DFT results

DFT-r2SCAN predicts that the barium yttrium oxide Ba5YO6 (space group C2/m) has a D(EF) of 0.16 per eV per atom.

HSE06 + spin-orbit coupling predicts that the hafnium titanium palladium arsenide Hf2TiPd4As4 (space group Pm) has a conductivity-to-relaxation-time ratio (undoped, most conductive direction, 300 K) of 24 ×10¹⁸ per Ω m s, a conductivity-to-relaxation-time ratio (undoped, most conductive direction, 600 K) of 26 ×10¹⁸ per Ω m s, a conductivity-to-relaxation-time ratio (undoped, most conductive direction, 900 K) of 31 ×10¹⁸ per Ω m s, an undoped σ/τ along the second-best conducting axis at 300 K of 12 ×10¹⁸ per Ω m s, an undoped σ/τ along the second-best conducting axis at 600 K of 15 ×10¹⁸ per Ω m s and an undoped σ/τ along the second-best conducting axis at 900 K of 17 ×10¹⁸ per Ω m s.